- Ba3In4O9 (R32, rhombohedral): DFT (r2SCAN) magnetic moment 0.00 μB per atom
- MgInCr4Se8 (F-43m, cubic), (100)-oriented surface, top layer half a plane of In, then 2 Se: DFT (r2SCAN) mean surface energy 0.55 J/m², mean tensile surface stress averaged over directions 1.6 N/m
- P3121 Te(10-10) on C2/m MgV2O6(001): r²SCAN+rVV10 work of separation 0.26 J/m², shortest distance across 3.29 Å, interface dipole -0.07 eV
- AgCuGa2Se4 (I-4): DFT (r2SCAN) field gradient Vzz (Se) -18.3 ×10²¹ V/m², field gradient's asymmetry (Se) 0.78
- Hf3AuN (Pm-3m, cubic): DFT (PBEsol) Poisson's ratio (Hill average) 0.289, longitudinal speed of sound in a polycrystal 4.564 km/s, transverse speed of sound in a polycrystal 2.486 km/s, elastic Debye temperature 323.8 K
- RbSn3Cl7 (C2/m, monoclinic): r²SCAN+rVV10 electron effective mass 0.53 electron masses
- Ca2Pd4SnSi3 (P-4m2, tetragonal): DFT (r2SCAN) electrons per atom (filled shells, Si 3p) 3.1, band centre from the Fermi level (filled shells, Si 3p) -3.31 eV
- nickel orthotitanate (Ni2TiO4) (Fd-3m, cubic): r²SCAN+U bulk modulus 196 GPa
- Ti2AlN–α-Ga2O3 (0001) interface: r²SCAN with HSE06 band edges (remark: this method failed its lab check) electron barrier -0.49 eV, hole barrier 5.12 eV
- tetragonal perovskite strontium hafnate, at 3 GPa: DFT (PBEsol) volume 13.2 Å³ per atom
- lead dioxide (PbO2) (Pnma, orthorhombic), conduction electrons: r²SCAN + SOC (remark: The undoped crystal's own electrons and holes change the coefficient by 10 μV/K or more up to 10¹⁹ per cm³ at 300 K, up to 10¹⁹ at 600 K and up to 10²⁰ at 900 K, and the second set's often at heavier doping and lower temperature too. Those values hang on the overlap, and on giving electrons and holes the same relaxation time. r2SCAN can close a real gap) Seebeck coefficient at 300 K (doping 1e+18 per cm³) -36 μV/K, Seebeck coefficient at 300 K (doping 1e+19 per cm³) -42 μV/K, Seebeck coefficient at 300 K (doping 1e+20 per cm³) -24 μV/K
- Ag2AuZn7 (Cm, monoclinic): DFT (r2SCAN) states at the Fermi level per eV per atom of its element (Ag 4d) 0.035, states at the Fermi level per eV per atom of its element (Au 5d) 0.048, states at the Fermi level per eV per atom of its element (Zn 3d) 0.005
- ErZnGa (P63mc): DFT (r2SCAN) resistivity at 300 K (a) 13 μΩ cm, resistivity at 300 K (c) 50 μΩ cm
- NbRuPt2 (P4/mmm): DFT (r2SCAN) unscreened plasma energy of free electrons 4.83 eV, least unscreened plasma energy over polarisations 4.39 eV, lowest plasmon 13.12 eV, sunlight absorbed by an opaque piece 36 %, daylight through a 10 nm film 9 %, width of hyperbolic range 0.00 eV
- Cs2CuF8 (C2/m, monoclinic): DFT (r2SCAN) formation energy -1.80 eV per atom
- Na2SnBr4 (Cmmm): DFT (r2SCAN) lowest optical phonon at the zone centre (negative if imaginary) 32.50 cm⁻¹, mean electronic relative permittivity 3.504, long-wavelength refractive index (mean over directions) 1.872